Calculated properties

crystal	symmetry	case	method	activation energy of fluorine self-diffusion in the pristine crystal from universal-potential molecular dynamics [eV]
potassium lanthanum fluoride	P4/mmm	element: F, temperature: 800, vacancies: 0	PET-MAD, by classical dynamics	0.37